Simulation summary

Task: estimate the r2SCAN with HSE06 band edges result for Pm incorporated on the Sm sublattice in tetragonal PtSm₂BaO₅ (space group P4/mbm) (in the growth environment that most promotes this defect) (remark: further charges may be stable).
Answer: defect formation energy E^f for a mid-gap Fermi level -0.08 eV